Calculated properties

formula  symmetry  case  theory  remark  result  experiment
cubic Sc$_{2}$HgIn  #225  -  HSE06  -  theoretical band gap 0.00 eV  -
orthorhombic Mg$_{4}$In$_{3}$Bi  #51  -  r2SCAN  -  bulk modulus 45 GPa  -
spinel Mg$_{2}$VO$_{4}$  -  titanium-for-vanadium substitution (Ti$_{V}$), 1/4 substitution  HSE06  -  substitution energy -2.03 eV  -
monoclinic Gd$_{2}$TiO$_{5}$  #14  for T = 600 K  r2SCAN  -  lattice thermal conductivity 1.8 W/(m K); isotopically pure lattice thermal conductivity 1.8 W/(m K); lattice thermal conductivity in 100 nm grains 1.5 W/(m K); lattice thermal diffusivity 0.66 mm²/s; isochoric heat capacity 2.68 MJ/(m³ K); heat capacity weighted anharmonic linewidth percent of frequency 5.8  -
tetragonal Sr$_{2}$NiO$_{3}$F  #107  -  r2SCAN+U  -  sunlight absorbed by an opaque piece 80 %; daylight through a 10 nm film 83 %; width of hyperbolic range 0.06 eV; mean interband ε2 from 800 to 2500 nm 7.1  -
BiIr4S8  C2/m  -  r2SCAN  -  electrons per atom (filled shells, Bi 6s) 2.0; band centre from the Fermi level (filled shells, Bi 6s) -10.90 eV; electrons per atom (filled shells, Bi 6p) 2.5; band centre from the Fermi level (filled shells, Bi 6p) -3.33 eV; electrons per atom (filled shells, Ir 5d) 7.5; band centre from the Fermi level (filled shells, Ir 5d) -3.57 eV  -
TiSi(001) (Pnma)/Cd$_{2}$GeAs$_{4}$(100) (Pnma)  -  -  r2SCAN+rVV10  this method failed a lab check: work of separation  work of separation 1.66 J/m²  -
ilmenite-type MgGeO3  R-3  -  the study of doping limits (r2SCAN, against HSE06's band edges)  -  p-type doping limit above the valence-band top 1.99 eV; n-type doping limit below the conduction-band bottom 1.16 eV  -
YFBr2  Immm  sheet, 1 layer  r2SCAN+D3(BJ)  -  cleavage energy 0.17 J/m²  -
P6/mmm ThIr5(10-10) on I4/m Ga2Te5(121)  -  -  r2SCAN+rVV10  -  shortest distance across 2.48 Å; interface dipole -1.23 eV  -
monoclinic SrZn$_{3}$Sn$_{2}$  #12  -  r2SCAN  -  mean interband ε2 from 800 to 2500 nm 32  -
cubic Zr$_{3}$PbO$_{8}$  #215  -  PBEsol  doubtful: the cell is unstable against strain in DFT  bulk modulus 215 GPa  -
orthorhombic Rb$_{3}$TaSeTe$_{3}$  #36  Cm-type order, 40% pairs of dissimilar atoms  M06-SX  doubtful: it includes the strain energy of another functional's geometry  energy relative to the R3m order 5.922 meV/atom  -
cubic CrFe$_{4}$Ir  #216  -  r2SCAN  -  sizes of spin moments (with spin-orbit coupling, Cr) 3.36 μB; sizes of spin moments (with spin-orbit coupling, Fe) 2.69 μB; sizes of spin moments (with spin-orbit coupling, Ir) 0.50 μB; net spin moment (with spin-orbit coupling) 7.37 μB per formula unit  -
monoclinic BaIrAs$_{2}$  #11  -  r2SCAN  -  formation energy -0.80 eV per atom  -
rhombohedral Sc$_{4}$CuAu$_{3}$  #166  -  r2SCAN  -  states at the Fermi level per eV per atom of its element (Sc 3d) 0.74; states at the Fermi level per eV per atom of its element (Cu 3d) 0.10; states at the Fermi level per eV per atom of its element (Au 5d) 0.087  -
tetragonal Ta$_{8}$Zn  #139  (110) facet  r2SCAN  -  surface energy 2.41 J/m²  -
rock salt lead selenide  #225  -  r2SCAN+D4  -  static dielectric constant 259.0  static permittivity 250 (rock-salt)
monoclinic Ca$_{8}$RhAu$_{2}$  #12  -  r2SCAN  -  width of hyperbolic range 0.00 eV; mean interband ε2 from 800 to 2500 nm 27  -
trigonal NiPd$_{3}$Cu$_{2}$  #164  double counting: fixed, bands: r2scan, kelvin: 600  r2SCAN+DMFT at 600 K with a fixed double counting  -  magnetic ions' share of the states at the poorer edge of the gap by DMFT, taken as 0 if there is no gap or a wide band sets it 0.00 %  -
tetragonal Ba$_{2}$OTe  #129  nitrogen-for-tellurium substitution (N$_{Te}$)  HSE06  -  transition level above valence band (+1/0) 1.15 eV; transition level below conduction band (+1/0) 1.45 eV; transition level above valence band (0/-1) 2.02 eV; transition level below conduction band (0/-1) 0.59 eV  -
monoclinic Cu$_{2}$ZrSeS$_{2}$  #12  electron transport  r2SCAN + spin-orbit coupling  The undoped crystal's own electrons and holes change the coefficient by 10 μV/K or more up to 10¹⁸ per cm³ at 600 K and up to 10¹⁹ at 900 K, and the second set's often at heavier doping and lower temperature too. Those values hang on the gap, and on giving electrons and holes the same relaxation time. r2SCAN usually makes a gap too narrow. HSE06 gives these bands a gap of 1.23 eV  highest power factor over relaxation time (with a coefficient of at least 100 microvolt per K, 300 K) 6.8 ×10¹⁰ W/(m K² s)  -
trigonal Ba$_{3}$Au$_{2}$Cu$_{2}$As$_{4}$  #164  -  PBEsol  without LO-TO splitting  highest zone-center phonon frequency 214 cm⁻¹  -
monoclinic Y$_{5}$Fe  #12  -  r2SCAN  -  bulk modulus 43 GPa  -
monoclinic Ba$_{3}$HgCo$_{2}$O$_{6}$  #5  -  r2SCAN+U  -  theoretical band gap 1.51 eV  -
orthorhombic gold(III) oxide  #43  -  r2SCAN  signs depend on the cell's orientation  electrons' part of the Pockels coefficient (r33) -1.60 pm/V; electrons' part of the Pockels coefficient (r23) 0.49 pm/V; electrons' part of the Pockels coefficient (r42) 0.75 pm/V; electrons' part of the Pockels coefficient (r51) -0.04 pm/V; electrons' part of the Pockels coefficient (r13) -0.02 pm/V  -
CaRu/a-HfO$_{2}$ interface  -  -  r2SCAN  a learned potential made the glass  work function of the parted electrode 2.786 eV; unrelaxed work of separation 2.548 J/m²  -
trigonal ytterbium(II) iodide  #164  electron transport  r2SCAN + spin-orbit coupling  The undoped crystal's own electrons and holes change the coefficient by 10 μV/K or more up to 10¹⁸ per cm³ at 300 K, up to 10²⁰ at 600 K and up to 10²⁰ at 900 K, and the second set's often at heavier doping and lower temperature too. Those values hang on the gap, and on giving electrons and holes the same relaxation time. r2SCAN usually makes a gap too narrow. HSE06 gives these bands a gap of 2.43 eV  Seebeck coefficient at 600 K (doping 1e+18 per cm³) -327 μV/K; Seebeck coefficient at 600 K (doping 1e+19 per cm³) -320 μV/K; Seebeck coefficient at 600 K (doping 1e+20 per cm³) -255 μV/K; Seebeck coefficient at 600 K (doping 1e+21 per cm³) -104 μV/K  -
cubic ordered Cd$_{0.25}$Zn$_{0.75}$S  #215  for T = 300 K  r2SCAN  -  median free path (heat carriers) 230 nm; median speed (heat carriers) 2.6 km/s; median lifetime (heat carriers) 85 ps  -
YPdZnGe2  I-4m2  -  MACE-MPA-0 (machine-learned potential)  without LO-TO splitting  highest zone-center phonon frequency 241 cm⁻¹  -
orthorhombic Sc$_{6}$Ga$_{2}$Al  #71  -  r2SCAN  -  plasma frequency 1.18 eV; rms Fermi velocity 1.53 ×10⁵ m/s; resistivity times mean free path 59.6 ×10⁻¹⁶ Ω m²; lowest plasma frequency 0.94 eV; highest plasma frequency 1.46 eV; resistivity times mean free path along best axis 39.8 ×10⁻¹⁶ Ω m²  -
Hf2Zr2CN3  R-3m  -  rev-vdW-DF2  -  volume 12.0 Å³ per atom  -